Formula, Space group, Method, Volume of the unit cell [Å³], Number of atoms in the cell, Volume per atom [Å³]
ZrBeSi, I41md, DFT (r2SCAN), 175.0, 12, 14.58